compound, symmetry, theory, result
Y4IrSeS2, "P2/m, #10", DFT-r2SCAN, cell volume V 183.9 Å³; number of atoms in the cell 8
In2Te3Se2, "Cm, #8", r2SCAN+rVV10, unit cell volume (14 atoms) 442.5 Å³
antiperovskite La3SnN, -, HSE12s, cell volume 133.1 Å³; number of formula units Z 1; volume per atom 26.61 Å³
NaLiTe, "F-43m, #216", rSCAN, unit-cell volume 338.4 Å³; number of formula units Z 4
Na3TaSe4, I-42m, DFT-HSE06, conventional cell volume (16 atoms) 520.9 Å³
ZrNbNi2, "Pm, #6", BLYP, unit cell volume (4 atoms) 65.46 Å³
SrHfO3, R-3, DFT-r2SCAN, "volume of the unit cell (hexagonal axes, Z = 6) 443.8 Å³"
Hf2S3Te, "P3m1, #156", DFT (LDA), unit cell volume 134.7 Å³; number of atoms in the cell 6
Ru2ZrSb, I4/mmm, DFT-r2SCAN, unit-cell volume (Z = 2) 134.6 Å³
CsCl-type NH4Cl, "P-43m, #215", DFT-r2SCAN, unit cell volume (6 atoms) 56.28 Å³
PtS2, "P-3m1, #164", PBE+D3(BJ), unit cell volume (Z = 1) 51.77 Å³
CsAgSrBr4, "P21/m, #11", r2SCAN+rVV10, volume of the unit cell 480.1 Å³; number of formula units Z 2; volume per atom 34.29 Å³
MgScZr2N, P4/mmm, MS-PBEl, cell volume 92.61 Å³; number of formula units Z 1
BaHSBr, "P63mc, #186", PET-OMAD-S (machine-learned potential), unit cell volume 229.1 Å³; number of formula units Z 2
γ′-TiCo3, -, OFR2, unit cell volume 44.97 Å³; number of formula units Z 1; volume per atom 11.24 Å³
CaWF6, "Fm-3m, #225", DFT-r2SCAN, volume of the unit cell (Z = 4) 600.4 Å³